r²SCAN gives TiMnNi2Ir2Al2 in P-4m2 an energy above the convex hull of 33 meV atom⁻¹, a cohesive energy E_c of 5.59 eV atom⁻¹, a Fermi-level density of states of 0.39 per eV per atom, a bare electronic specific heat coefficient γ of 7.36 mJ/(mol K²), a calculated density of 10.31 g/cm^3 and a ΔH_f (incl. SOC) of -0.749 eV atom⁻¹.